First-principles data

According to r²SCAN+rVV10, HgZnSn2P4 (I-4) has a unit cell volume of 379.0 Å³ and a number of atoms in the cell of 16.
According to r2SCAN, RhZrAs (F-43m) has a unit cell volume (12 atoms) of 224.2 Å³.